First-principles data

Within r²SCAN+rVV10, Ba₈RhAu₂ in No. 12 is found to have a cohesive energy of 3.17 eV per atom and a calculated density of 4.88 g/cm³.

Within AFQMC, RbBrF2 in R-3m is found to have a cohesive energy of 2.786 eV per atom.